{"formula": "Mo2C (dimolybdenum carbide)", "sg": "P-31m", "case": "Hf_Mo center, 1 out of 18", "xc": "hybrid DFT (HSE06)", "density of electronic states g(E) within roughly 0.4 eV on either side of the Fermi level [states/eV per atom]": 0.457}
{"formula": "Ti6AuGa5", "sg": "Immm", "xc": "DFT (PBEsol)", "density of electronic states g(E) within roughly 0.4 eV on either side of the Fermi level [states/eV per atom]": 0.839, "isotropic shear modulus μ (Hill approximation) [GPa]": 64.65, "Young's modulus (Voigt–Reuss–Hill average) [GPa]": 167.3, "Poisson's ratio (Hill)": 0.294, "isotropic aggregate V_P [km s⁻¹]": 5.424, "polycrystalline shear wave velocity [km s⁻¹]": 2.929}
{"formula": "Hf6O", "sg": "R-3", "case": "Zr substituting for Hf, 1 in 24", "xc": "r²SCAN+SOC", "density of electronic states g(E) within roughly 0.4 eV on either side of the Fermi level [states/eV per atom]": 0.521}
{"formula": "MnFeW2P4", "sg": "P-3m1", "case": "m/n superlattice, m = 1, n = 1", "xc": "DFT (PBEsol)", "density of electronic states g(E) within roughly 0.4 eV on either side of the Fermi level [states/eV per atom]": 0.610, "degree of spin polarisation around E_F [%]": -5.92, "maximum local spin moment [Bohr magnetons]": 1.648}